DFT results

mercurous sulphate (space group No. 13) by rev-vdW-DF2 → cell volume V 238.7 Å³, number of atoms in the cell 14, volume per atom 17.05 Å³
Y2AgC (space group R-3m) by MACE-MPA-0 (machine-learned potential) → cell volume V (hexagonal axes, 12 atoms) 258.4 Å³, volume per atom 21.54 Å³
AgMgF3 (space group No. 167) by r2SCAN+rVV10 → cell volume V (hexagonal axes, Z = 6) 352.2 Å³, volume per atom 11.74 Å³
manganese monosulfide (space group No. 166) by PBE → cell volume V (hexagonal axes) 101.3 Å³, number of atoms in the cell 6